## rhombohedral B(11-20) with a cubic Ni(110) overlayer, fit 3
r²SCAN+rVV10 results
remark: this method failed a lab check: work of separation
work of separation: 3.69 J m-2

## tetragonal HfO2(100) with a tetragonal CuBSe2(101) overlayer
r²SCAN+rVV10 results
work of separation: 0.83 J m-2
shortest nearest-neighbor distance across the interface: 1.94 Å
interface dipole potential: 1.00 eV

## cubic NbN(100) with a hexagonal YSi2(10-10) overlayer
r²SCAN+rVV10 results
work of separation: 1.52 J m-2
shortest nearest-neighbor distance across the interface: 1.89 Å
work function difference (YSi2 minus NbN): 1.35 eV

## Amm2 BaTiO3(100) on P42/mnm GeO2(100)
r²SCAN+rVV10 results
work of separation: 1.17 J m-2
shortest nearest-neighbor distance across the interface: 1.81 Å
interface dipole potential: -1.35 eV